{"compound": "SnH4", "space_group": "C2/c", "method": "r2SCAN+rVV10 shifted to the HSE06 gap", "n (E ∥ b, λ = 589 nm)": 1.73, "refractive index n for 589 nm light polarised at 54° to the c axis": 1.73, "principal refractive index at 589 nm (23° from a)": 1.75}
{"compound": "Rb2MnTeO6", "space_group": "P-31c", "method": "r2SCAN+U", "energy separation to the next valence band of the same spin [eV]": 0.00}